DFT results

* Cd2Br3 [P-3m1], (11-23) surface: r2SCAN+rVV10 (remark: perhaps lowered by a distortion) E$_{surf}$ 0.06 J/m²
* TiMoSi2 [P21/m], (010) surface, 5.9 Å film: DFT-LDA E$_{surf}$ 2.27 J/m²
* orthorhombic LaNiSi$_2$(110) slab [Cmcm, #63], ISPIN = 1: r²SCAN E$_{surf}$ 1.35 J/m²
* TaNbC2 [P4/mmm], (110) surface, 8.9 Å film: GGA-PBE (remark: doubtful: it includes the strain energy of another functional's geometry) E$_{surf}$ 1.40 J/m²
* Al2AsSb [R3m], (11-20) surface, 10.6 Å film: GGA-PBE E$_{surf}$ 0.55 J/m²
* Sr2CaF6 [P-3m1], (11-20) surface, 5.9 Å film: DFT-LDA E$_{surf}$ 0.74 J/m²
* BaCuN [C2/c], (001) surface: r2SCAN+rVV10 E$_{surf}$ 0.88 J/m²
* MgTaNbO6 [P-421m], (100) surface, 9.5 Å film: BLYP (remark: doubtful: it includes the strain energy of another functional's geometry) E$_{surf}$ 0.77 J/m²
* monoclinic Hf$_5$N$_6$Nb(100) slab [C2/m, #12], d$_{slab}$ = 4.7 Å: GGA-PBE (remark: doubtful: it includes the strain energy of another functional's geometry) E$_{surf}$ 2.78 J/m²
* cubic InN(110) slab, d$_{slab}$ = 16.1 Å: PBE+rVV10L (remark: doubtful: it includes the strain energy of another functional's geometry) E$_{surf}$ 1.51 J/m²
* monoclinic N$_4$Si$_2$Sn(010) slab [P2$_1$/m, #11], d$_{slab}$ = 7.6 Å: GGA-PBEsol E$_{surf}$ 2.06 J/m²
* tetragonal GaMg$_2$(211) slab [I4/mcm, #140]: r²SCAN E$_{surf}$ 0.72 J/m²
* orthorhombic O$_2$SrZn(101) slab [Pnma, #62]: r2SCAN+rVV10 E$_{surf}$ 1.11 J/m²
* rhombohedral Al$_2$CTe(11$\bar{2}$0) slab [R3m, #160], d$_{slab}$ = 3.6 Å: DFT-LDA (remark: doubtful: it includes the strain energy of another functional's geometry) E$_{surf}$ 0.62 J/m²
* cubic IrLa$_2$Rh(111) slab [Fm$\bar{3}$m, #225], another termination: r2SCAN+rVV10 E$_{surf}$ 1.07 J/m²
* cubic AlAu$_2$Sc(331) slab [Fm$\bar{3}$m, #225]: r²SCAN E$_{surf}$ 1.16 J/m²
* orthorhombic GaIn$_2$Te$_3$(100) slab [Immm, #71], d$_{slab}$ = 8.7 Å: DFT-LDA E$_{surf}$ 0.46 J/m²
* TiP-type AsZr(11$\bar{2}$0) slab [P6$_3$/mmc, #194], d$_{slab}$ = 5.7 Å: r²SCAN (remark: doubtful: it includes the strain energy of another functional's geometry) E$_{surf}$ 1.53 J/m²
* monoclinic CrSi$_4$W(100) slab [C2/m, #12], d$_{slab}$ = 7.7 Å: rev-vdW-DF2 (remark: doubtful: it includes the strain energy of another functional's geometry) E$_{surf}$ 2.55 J/m²
* zinc-blende CHf(110) slab, d$_{slab}$ = 10.6 Å: GGA-PBEsol E$_{surf}$ 2.14 J/m²; vs measured: CHf (phase not stated): mean surface energy 1.825 J/m² (1773 K, multiphase equilibrium)
* rhombohedral Al$_3$As$_4$Ga(11$\bar{2}$0) slab [R3m, #160], d$_{slab}$ = 8.0 Å: DFT-LDA E$_{surf}$ 0.86 J/m²
* Pt2Mo-type Ni$_2$V(001) slab, d$_{slab}$ = 7.5 Å: MEAM (force field) E$_{surf}$ 2.44 J/m²
* orthorhombic Al$_2$GaPtRu$_2$(100) slab [Cmmm, #65], d$_{slab}$ = 10.6 Å: PW91 (remark: doubtful: it includes the strain energy of another functional's geometry) E$_{surf}$ 1.86 J/m²
* tetragonal Ga$_4$Na(101) slab [I4/mmm, #139]: r²SCAN E$_{surf}$ 0.67 J/m²
* wurtzite GaSb(11$\bar{2}$0) slab [P6$_3$mc, #186], d$_{slab}$ = 4.3 Å: GGA-PBEsol E$_{surf}$ 0.45 J/m²
* cubic Ca$_2$Si(111) slab [Fm$\bar{3}$m, #225], d$_{slab}$ = 8.3 Å: r2SCAN+D3(BJ) (remark: doubtful: it includes the strain energy of another functional's geometry) E$_{surf}$ 0.64 J/m²
* La4Sn3Sb8 [C2/m], (40-1) surface: r2SCAN+rVV10 E$_{surf}$ 0.75 J/m²
* BaRh3B2 [P6/mmm], (10-11) surface: GGA-PBE E$_{surf}$ 0.95 J/m²
* tetragonal Ac$_2$MgNi$_2$(310) slab [P4/mbm, #127], ISPIN = 1: r²SCAN E$_{surf}$ 0.87 J/m²
* W3Tc [Pm-3n], (210) surface: r²SCAN E$_{surf}$ 3.46 J/m²
* monoclinic Pt$_2$RhZn(001) slab [P2/m, #10]: r²SCAN E$_{surf}$ 1.51 J/m²
* hexagonal C$_{11}$HgW$_{12}$(0001) slab [P$\bar{6}$m2, #187]: r²SCAN E$_{surf}$ 1.36 J/m²